Simulation summary

r2SCAN meta-GGA run on Ba3In3Ga8 [Immm, no. 71] finished: first-neighbor distance r(Ga–Ga) = 2.69 angstrom, shortest In–Ga bond length = 2.87 angstrom, first-neighbor distance r(In–In) = 3.22 angstrom, shortest Ba–Ga bond length = 3.39 angstrom